Formula & Symmetry & Case & Method & Total magnetic moment per atom [μB per atom] \\
\hline
V$_{2}$WCr$_{2}$ & Cmcm, No. 63 & - & r2SCAN meta-GGA & 0.10 \\
LiGdCl$_{4}$ & I4$_{1}$/a, No. 88 & - & r2SCAN meta-GGA & 1.17 \\
RuTa$_{3}$Se$_{8}$ & Imm2, No. 44 & - & r2SCAN+rVV10 & 0.00 \\
HfNiAgAl & F$\bar{4}$3m, No. 216 & at the lattice parameters of TiNiAgAl & DFT-LDA & 0.00 \\
Fe$_{7}$Al$_{4}$Ge$_{6}$ & Im$\bar{3}$m, No. 229 & - & r2SCAN meta-GGA & 0.57 \\
defect chalcopyrite cobalt thiogallate & - & - & HSE06 hybrid DFT & 0.43 \\
AlB2-type terbium diboride(10$\bar{1}$1) surface & - & 9.0-Å-thick slab & GGA-PBEsol & 2.04 \\
BaSrSiO4 & P212121 & - & GGA-PBEsol & 0.00 \\
Zr5Zn2Sb & I4/mcm & - & r2SCAN meta-GGA & 0.55 \\
rock-salt hafnium(IV) carbide & Fm$\bar{3}$m, No. 225 & - & r2SCAN meta-GGA & 0.00 \\
Mn$_{2}$Ti$_{3}$AlS$_{8}$ & R$\bar{3}$m, No. 166 & - & DFT-LDA & 0.56 \\
TiSi$_{39}$C$_{40}$ & Cm, No. 8 & - & OFR2 & 0.00 \\
Sr$_{2}$NiH$_{4}$ & Pnma, No. 62 & - & r2SCAN meta-GGA & 0.00 \\
Fe2GaSi & P4/mmm & - & r2SCAN meta-GGA & 0.07 \\
CsW2O2N3 & P321 & - & HSEsol & 0.00 \\
NbCrIr$_{6}$ & P$\bar{6}$m2, No. 187 & - & r2SCAN meta-GGA & 0.00 \\
SrCoO$_{2}$ & P3$_{1}$21, No. 152 & - & SCAN+rVV10 & 0.75 \\
TlAg$_{3}$F$_{6}$ & P2$_{1}$/c, No. 14 & - & r2SCAN+rVV10 & 0.00 \\
Ta$_{4}$Co$_{4}$Si$_{7}$ & I4/mmm, No. 139 & - & r2SCAN meta-GGA & 0.00 \\
YNb$_{2}$O$_{6}$ & C2/m, No. 12 & - & r2SCAN meta-GGA & 0.00 \\
Sr$_{2}$YTcO$_{6}$ & P2$_{1}$/c, No. 14 & - & r2SCAN meta-GGA & 0.20 \\
Ce$_{3}$(BO$_{3}$)S$_{3}$ & P$\bar{1}$, No. 2 & - & r2SCAN meta-GGA & 0.30 \\
V$_{2}$Ni$_{3}$Rh$_{3}$ & Pmmm, No. 47 & - & r2SCAN meta-GGA & 0.07 \\
Cu3AsS4 & P-43m & - & HSE06+D3 & 0.00 \\